{"compound": "InNaO2", "space_group": "R-3m", "method": "LDA", "unit-cell volume (hexagonal axes, Z = 3) [Å³]": 179.8}
{"compound": "AuI2Na", "space_group": "P63/mmc", "method": "r²SCAN", "unit-cell volume [Å³]": 334.0, "number of atoms in the cell": 8}
{"compound": "body-centered cubic Mo", "method": "HSE06", "unit-cell volume [Å³]": 30.85, "number of atoms in the cell": 2, "volume per atom [Å³]": 15.43}
{"compound": "O2Zr", "space_group": "Pbcn", "method": "optB88-vdW", "unit-cell volume (Z = 4) [Å³]": 150.0}
{"compound": "CoCr2Se6Ti", "space_group": "R3", "method": "r²SCAN", "unit-cell volume (hexagonal axes, 30 atoms) [Å³]": 584.3}
{"compound": "CoPt", "space_group": "C2/m", "method": "r²SCAN", "unit-cell volume (24 atoms) [Å³]": 320.6, "volume per atom [Å³]": 13.36}
{"compound": "Hg3Zn3SeTe5", "space_group": "P3m1", "method": "PBEsol", "unit-cell volume (12 atoms) [Å³]": 362.0, "volume per atom [Å³]": 30.16}
{"compound": "KLiO", "space_group": "Cmce", "method": "MACE-MPA-0 (machine-learned potential)", "unit-cell volume [Å³]": 372.0, "number of formula units Z": 8, "volume per atom [Å³]": 15.50}
{"compound": "BaO6PbTi2", "space_group": "Amm2", "method": "SevenNet-0 (machine-learned potential)", "unit-cell volume (20 atoms) [Å³]": 265.9, "volume per atom [Å³]": 13.30}
{"compound": "AsGaInP", "space_group": "P2221", "method": "r²SCAN", "unit-cell volume [Å³]": 193.3, "number of formula units Z": 2}
{"compound": "MgO4Se", "space_group": "I-4", "method": "MACE-MPA-0 (machine-learned potential)", "unit-cell volume [Å³]": 235.2, "number of atoms in the cell": 12, "volume per atom [Å³]": 19.60}
{"compound": "BaZrSnO5", "space_group": "C2/c", "method": "MACE-MPA-0 (machine-learned potential)", "unit-cell volume [Å³]": 542.4, "number of formula units Z": 4, "volume per atom [Å³]": 16.95}
{"compound": "Cu3Ni3Sb2", "space_group": "Fmmm", "method": "PBEsol", "unit-cell volume (32 atoms) [Å³]": 422.4}
{"compound": "B2 CoHf", "space_group": "Pm-3m", "method": "PBE", "unit-cell volume [Å³]": 31.82, "number of atoms in the cell": 2, "volume per atom [Å³]": 15.91}
{"compound": "O4TiZr", "space_group": "Cmmm", "method": "rigid-ion Morse (force field)", "unit-cell volume (12 atoms) [Å³]": 139.4, "volume per atom [Å³]": 11.61}
{"compound": "Ag2BrCl", "space_group": "P4/mmm", "method": "PET-MAD-S 1.6 (machine-learned potential)", "unit-cell volume (4 atoms) [Å³]": 86.01}
{"compound": "Cu3FeS4", "space_group": "P3m1", "method": "HSE06", "unit-cell volume (8 atoms) [Å³]": 144.2}
{"compound": "B2Na2O7Y2", "space_group": "P21/c", "method": "r²SCAN", "unit-cell volume [Å³]": 594.4, "number of formula units Z": 4}
{"compound": "Cu2InSeS2", "space_group": "Cc", "method": "PET-OMAD-S (machine-learned potential)", "unit-cell volume [Å³]": 488.3, "number of atoms in the cell": 24}
{"compound": "Co2SnTeTi2", "space_group": "I-42d", "method": "r2SCAN+rVV10", "unit-cell volume [Å³]": 398.6, "number of atoms in the cell": 24, "volume per atom [Å³]": 16.61}
{"compound": "H2KP", "space_group": "P21/m", "method": "r²SCAN", "unit-cell volume (Z = 2) [Å³]": 161.9}
{"compound": "CaGe7Rh3", "space_group": "R-3c", "method": "r2SCAN+rVV10", "unit-cell volume (hexagonal axes) [Å³]": 1100, "number of formula units Z": 6}
{"compound": "As2Be2GeP2Sn", "space_group": "C2", "method": "optPBE-vdW", "unit-cell volume [Å³]": 327.6, "number of formula units Z": 2}
{"compound": "Br6In2KY", "space_group": "R3", "method": "r2SCAN+rVV10", "unit-cell volume (hexagonal axes) [Å³]": 1074, "number of atoms in the cell": 30}